Calculated properties

Na3Ca2SbO6 in #12 was studied in HSE06, on the structure from r²SCAN, of the electrons alone, at long wavelengths, where its HSE06 birefringence equals 0.103 and its n (HSE06) equals 1.727.
BeSe (beryllium selenide) in #194 was studied in HSE06, on the structure from r²SCAN, of the electrons alone, at long wavelengths, where its HSE06 birefringence equals 0.122 and its n (HSE06) equals 3.173.